Calculated properties

rVV10 run on IrGe (C2/m) finished: volume of the unit cell (16 atoms) = 270.9 Å³
rVV10 run on ScB2N3 (Amm2) finished: volume of the unit cell (24 atoms) = 248.9 Å³, volume per atom = 10.37 Å³
r2SCAN run on Zr2Ta4S (P4/nmm) finished: volume of the unit cell = 265.6 Å³, number of formula units Z = 2, volume per atom = 18.97 Å³
PBEsol run on La4SnGe3 (Cm) finished: volume of the unit cell = 436.6 Å³, number of formula units Z = 2
r²SCAN+rVV10 run on LiPH3Cl (P2_1/m) finished: volume of the unit cell = 170.5 Å³, number of atoms in the cell = 12, volume per atom = 14.21 Å³
PET-OMat-S (machine-learned potential) run on Ca2Pt4AgSb3 (P-4m2) finished: volume of the unit cell = 224.0 Å³, number of formula units Z = 1, volume per atom = 22.40 Å³
PET-OMAD-S (machine-learned potential) run on In4N2PAs (Pm) finished: volume of the unit cell (8 atoms) = 166.0 Å³, volume per atom = 20.75 Å³
LDA run on PbSiBiSb (R3m) finished: volume of the unit cell (hexagonal axes) = 362.3 Å³, number of atoms in the cell = 12
r2SCAN run on Mg2CdSe3 (Cmc2_1) finished: volume of the unit cell (24 atoms) = 650.6 Å³, volume per atom = 27.11 Å³
SevenNet-0 (machine-learned potential) run on Fe4SnSi3 (R3) finished: volume of the unit cell (hexagonal axes) = 301.4 Å³, number of atoms in the cell = 24
PBEsol run on Sn3SiGe4 (Cm) finished: volume of the unit cell (16 atoms) = 428.2 Å³
PBEsol run on TiSiN2O (Cc) finished: volume of the unit cell (Z = 4) = 282.3 Å³
r2SCAN run on TaW2Mo (Imm2) finished: volume of the unit cell (8 atoms) = 130.2 Å³
PBEsol+D3(BJ) run on CsCdGaCl6 (P312) finished: volume of the unit cell (Z = 1) = 269.6 Å³
r2SCAN run on Li3In3Bi2 (R-3m) finished: volume of the unit cell (hexagonal axes) = 1315 Å³, number of atoms in the cell = 48
HSE06 run on chalcopyrite ZnSnN2 (I-42d) finished: volume of the unit cell = 215.5 Å³, number of formula units Z = 4, volume per atom = 13.47 Å³
r²SCAN+U+rVV10 run on CrOF (Pmn21) finished: volume of the unit cell (6 atoms) = 62.52 Å³
PBE run on pyrite-type SnO2 (Pa-3) finished: volume of the unit cell (12 atoms) = 138.2 Å³, volume per atom = 11.52 Å³
r2SCAN run on Hf2Bi (I4/mmm) finished: volume of the unit cell (Z = 2) = 136.9 Å³
r²SCAN+rVV10 run on RbTlSe2 (I4/mcm) finished: volume of the unit cell (Z = 4) = 487.8 Å³
r²SCAN0 run on RuGa2 (Fddd) finished: volume of the unit cell (24 atoms) = 328.6 Å³
PBE run on K3TaSb2O9 (P-3m1) finished: volume of the unit cell = 199.0 Å³, number of formula units Z = 1
r2SCAN run on Ba4Cu3Te3 (P-3m1) finished: volume of the unit cell = 355.5 Å³, number of formula units Z = 1
PBEsol run on Pb3Si3N8 (R3) finished: volume of the unit cell (hexagonal axes) = 537.6 Å³, number of formula units Z = 3
PBEsol run on Al2PSb (Pmc2_1) finished: volume of the unit cell = 195.3 Å³, number of formula units Z = 2
optPBE-vdW run on GaNbO4 (I-4) finished: volume of the unit cell = 279.8 Å³, number of atoms in the cell = 12, volume per atom = 23.32 Å³
PBEsol run on CuZr (Cm) finished: volume of the unit cell = 270.0 Å³, number of atoms in the cell = 16
r²SCAN+D4 run on Nb2CS2 (R-3m) finished: volume of the unit cell (hexagonal axes) = 241.6 Å³, number of atoms in the cell = 15
r²SCAN+U run on Mg12Cd2Zn4Ni3O21 (P-3m1) finished: volume of the unit cell = 407.0 Å³, number of formula units Z = 1
PBE run on TaRuCoAl (P4mm) finished: volume of the unit cell (4 atoms) = 56.23 Å³
r²SCAN+SOC run on Ga5P3Sb2 (R3m) finished: volume of the unit cell (hexagonal axes) = 705.9 Å³, number of formula units Z = 3
vdW-DF-cx run on SrCa2Se2S (I4mm) finished: volume of the unit cell (Z = 2) = 313.7 Å³, volume per atom = 26.14 Å³